Simulation summary

r2SCAN+rVV10 gives orthorhombic K2NiTe2 in Immm, no. 71 a cell volume per atom of 31 Å3/atom.

PBEsol predicts that trigonal Pb2CdS3 in P-3m1, no. 164 (remark: doubtful) has a relative permittivity εr (electronic contribution, averaged over directions) of 14.38 and an orientationally averaged refractive index in the long-wavelength limit of 3.792.

PBEsol predicts that monoclinic RuFeS4 in P2/m, no. 10 (remark: doubtful) has a static dielectric constant ε0 of 24.

PBEsol predicts that LaNi2B2C in I4/mmm has a ρab (phonon-limited, 300 K) of 12.75 μΩ·cm, a c-axis resistivity due to electron-phonon scattering at 300 K of 21.66 μΩ·cm, a λ of 0.290 and an electron mean free path (EMFP) at 300 K of 8.797 nm.

LDA gives trigonal Zn2STe in P3m1, no. 156 (under 2 GPa) a hole effective mass mh* harmonically averaged over directions of 0.257 m₀.

PBE gives rhombohedral TaWC2 in R-3m, no. 166 a cell volume per atom of 11 Å3/atom.

r²SCAN predicts that rhombohedral Mg2Ti2C in R-3m, no. 166 has a cell volume per atom of 17 Å3/atom.

PBEsol predicts that a (111) surface slab of NiCu2 (approximately 13 Å thick) has a vacuum work function of 5.1 eV.

rev-vdW-DF2 predicts that TaSeS in R3m has an E_exf per unit area of 24.7 meV Å⁻².

r²SCAN predicts that CaPtCd in P-62m has a ρ(300 K) for 8 nm × 8 nm wire from r2SCAN of 24.0 μΩ·cm.

DD-r2SCANH gives γ-Ca2SiO4 in Pnma a theoretical band gap Eg of 7.9 eV.

r²SCAN gives Ba2Ir2Cd in Immm an enthalpy of formation of -0.2 eV atom⁻¹.